First-principles data

| Crystal | Space group | Theory | Remark | Result |
|---|---|---|---|---|
| Ca5Al2Bi6 | Pbam | DFT-r2SCAN | - | M_tot per f.u. 0.00 Bohr magnetons |
| L12 CrPt3 | Pm-3m | DFT-PBEsol | - | magnetic moment per formula unit 2.63 μB |
| TaW2Si5 | P4/mmm | DFT-r2SCAN | - | magnetic moment 0.00 μB/formula unit |
| Hg3Cd8ReTe12 | P1 | r²SCAN+rVV10 | - | magnetic moment 5.00 μB/formula unit |
| CaFeSiO4 | Pnma | DFT-r2SCAN | - | magnetic moment per formula unit 0.00 μB |
| Mn7Fe2Co3Ni6 | P4/mmm | DFT-r2SCAN | - | magnetic moment 43.13 μB/formula unit |
| LiTlSe | P4/nmm | DFT-r2SCAN | - | M_tot per f.u. 0.00 Bohr magnetons |
| TiAlS3 | Pnma | DFT-PBEsol | another spin order may be lower | magnetic moment per formula unit 1.00 μB |
| Cs3ScF6 | P21/c | DFT-r2SCAN | - | magnetic moment 0.00 μB/formula unit |
| Pr2BiN | P4/nmm | DFT-r2SCAN | 4f moments left out | net magnetic moment 0.00 μB per formula unit |
| Fe2Co5Ni | P4/mmm | MS2 | another spin order may be lower | total magnetic moment 14.71 μB per formula unit |
| Co5Ni3Pt2 | Amm2 | DFT-HSE06 | another spin order may be lower | magnetic moment 13.25 μB per formula unit |
| BaAl4S7 | Pmn2_1 | DFT-r2SCAN | - | magnetic moment 0.00 μB per formula unit |
| TiAl | Cmcm | DFT-r2SCAN | - | magnetic moment 0.00 μB per formula unit |
| NbV3O8 | P2/m | DFT-PBEsol | - | magnetic moment 4.00 μB per formula unit |
| YCo2B2 | Fddd | DFT-PBE | - | magnetic moment per formula unit 0.00 μB |